Calculated properties

| compound | space group | case | theory | remark | result |
|---|---|---|---|---|---|
| ordered Sc0.75In0.25N | I4/mmm, tetragonal | +2% uniaxial deformation along [001], cell otherwise fixed | PET-OMAD-S (machine-learned potential) | - | energy relative to the unstrained cell 4.539 meV/atom; uniaxial stress, positive in tension 6.123 GPa |
| Ti2Zn3 | P4/m, tetragonal | - | r²SCAN | - | volume 15.1 Å³/atom |
| SrSnO3/KTaxSb1−xO3 (x = 0.75) interface grown on SrSnO3(001) | - | - | a dielectric-dependent hybrid + spin-orbit coupling | - | hole barrier from the first layer into the second -0.291 eV; calculated first layer's gap 4.281 eV; calculated second layer's gap 3.977 eV |
| SrHg (100) on a VN (100) substrate | - | - | r2SCAN+rVV10 | - | work of separation 1.29 J/m²; shortest distance across 2.66 Å; contact potential -0.79 eV |
| Ag6As2O6SeS | R3, rhombohedral | - | r2SCAN+D3(BJ) | doubtful | mean electronic relative permittivity 6.588; long-wavelength refractive index (mean over directions) 2.567 |
| SrTe3O8 | P42/m, tetragonal | Te-site vacancy, on the 4j site with fractional coordinates 0.44, 0.22, 0 | r2SCAN with HSE06 band edges | further charges may be stable | unpaired electrons (charge -1) 1; unpaired electrons (charge -2) 0.00; unpaired electrons (charge -3) 1; unpaired electrons (charge -4) 0.00 |
| Sr2InNbO6 | Fm-3m, cubic | - | r2SCAN shifted to the HSE06 gap | - | refractive index at long wavelengths 2.00; electronic permittivity 4.01; refractive index at 589 nm 2.05; Abbe number 33; onset of direct absorption at 1 per μm 5.33 eV; calculated onset above band gap 0.08 eV |
| MnFe15 | Pm-3m, cubic | - | r²SCAN | doubtful | formation energy 0.03 eV/atom |
| Sc3RuAg2 | P4/mmm | - | r²SCAN | - | mean Bader basin volume (Sc) 11.4 Å³; mean Bader basin volume (Ru) 25.1 Å³; mean Bader basin volume (Ag) 26.4 Å³ |
| K2BaCd2Te4 | C2/m, monoclinic | - | r2SCAN + spin-orbit coupling | - | valence spin splitting 0.00 meV; valence spin splitting coefficient α 0.00 eV Å; conduction spin splitting 0.00 meV; conduction spin splitting coefficient α 0.00 eV Å |
| CuClF | Pmmn, orthorhombic | - | r2SCAN+rVV10 | - | exfoliation energy 12.6 meV/Å²; exfoliation energy 28 meV/atom; layer ionisation energy 7.53 eV; layer electron affinity 6.20 eV |
| Ba2CaSi4B2O14 | I-42m | - | r²SCAN | - | quadrupole coupling size (B) 0.323 MHz; highest NQR line (B) 0.171 MHz |